First-principles data

1. Y$_{3}$Rh$_{3}$Ga in Cmcm, no. 63: r2SCAN meta-GGA CIE 1976 lightness 75, a* (CIELAB colour) 4, CIE 1976 b* coordinate 0.00, chroma C* 4
2. Bi$_{6}$TeO$_{12}$ in R$\bar{3}$, no. 148, V$_{Te}$, in the growth that favours it most: r²SCAN+rVV10 with HSE06 band edges formation energy (charge +1, Fermi level at VBM) 5.83 eV, formation energy (charge -1, Fermi level at VBM) 8.07 eV, formation energy (charge -6, Fermi level at VBM) 15.33 eV
3. Li2Ag7Ga3 in I4/mmm: r2SCAN meta-GGA crystal density 8.43 g/cm3, E$_{hull}$ (compound itself excluded from the hull) 19 meV/atom, cohesive energy 2.77 eV/atom, DOS at E$_{F}$ 0.28 per eV per atom
4. TeO3 in R-3c, N on O's site: r²SCAN with HSE06 band edges number of unpaired electrons in the +3 charge state 0.00, number of unpaired electrons in the +2 charge state 1, number of unpaired electrons in the +1 charge state 0.00, number of unpaired electrons in the 0 charge state 1, number of unpaired electrons in the -1 charge state 0.00
5. SrY3Ir in P21/m: r2SCAN meta-GGA Sr-site V$_{zz}$ -3.93 ×10²¹ V/m², modulus of the strontium nuclear quadrupole coupling e²Qq/h 29.0 MHz, highest zero-field quadrupole resonance frequency of the Sr nuclei 4.79 MHz
6. CsHgBr$_{3}$ in P3$_{1}$21, no. 152, holes: HSE06+SOC thermopower S with 1e+18 carriers/cm³ at 900 K 690 μV K⁻¹, thermopower S with 1e+19 carriers/cm³ at 900 K 491 μV K⁻¹, thermopower S with 1e+20 carriers/cm³ at 900 K 293 μV K⁻¹, thermopower S with 1e+21 carriers/cm³ at 900 K 96 μV K⁻¹
7. CdAl$_{4}$As$_{4}$S in R3m, no. 160, V$_{Al}^{0}$, site 3a at 0 0 0.2, Al-rich: r2SCAN meta-GGA formation energy of the unrelaxed defect 4.65 eV, change in net magnetisation 3 μ_B
8. ZrVGa in Pnma, no. 62: r2SCAN meta-GGA maximum spin moment within an atomic sphere 1.65 μ_B, altermagnetic stabilisation energy, min E$_{other}$ − min E$_{AM}$ -97 meV per magnetic atom